Computed values

formula  symmetry  case  method  remark  hole effective mass (harmonic mean over directions) [m_0]
AlGaSeS  Pm  -  r²SCAN  -  0.553
Na2LaBiSe2S2  P2/m, monoclinic  -  SOGGA  -  0.502
Na2CdPbO4  I-42m  -  TASK  doubtful  1.756
MgAl2O4  R3m  -3.6% uniaxial strain along [11-20]  HSEsol  doubtful  1.665